Within r2SCAN meta-GGA, Ca4SrSi2 (space group No. 119) (remark: the magnetic order is undecided) is found to have a total magnetic moment of 0.27 μB/formula unit. Pt3LaB (space group No. 99) was studied in r2SCAN meta-GGA, where its total spin moment equals 0.00 μB/formula unit. Co4Mg3Si4 (space group No. 217) was studied in DFT (PBEsol), where its magnetic moment equals 0.00 μB per formula unit. LiTlBa2Mg4W2O8(PO4)4 (space group R3) was studied in r2SCAN meta-GGA, where its total spin moment equals 0.00 μB/formula unit. BiFe2NaO6 (space group No. 146) was studied in HSE12s (remark: another spin order may be lower), where its magnetic moment per formula unit equals 8.0 μB. TiMnNaF6 (space group No. 163) was studied in r2SCAN meta-GGA (remark: the magnetic order is undecided), where its net magnetic moment equals 0.00 μB/formula unit. KNaCdTe2 (space group P2/m) was studied in r2SCAN meta-GGA, where its magnetic moment per formula unit equals 0.00 μB. Cu4VZr (space group No. 216) was studied in r2SCAN meta-GGA, where its total magnetic moment equals 4.37 μB per formula unit. lithium hexachlorohafnate (space group No. 12) was studied in r2SCAN+rVV10, where its total magnetic moment equals 0.00 μB per formula unit. Ba3Ta5N10 (space group C2/m) was studied in DFT (PBE), where its net magnetic moment equals 0.00 μB/formula unit. Within DD-RSH-CAM, Na3MnO4 (space group I-42m) (remark: another spin order may be lower) is found to have a magnetic moment per formula unit of 2.0 μB. Within r2SCAN meta-GGA, AlPrLi2O4 (space group No. 121) (remark: 4f moments left out) is found to have a total magnetic moment of 0.00 μB per formula unit.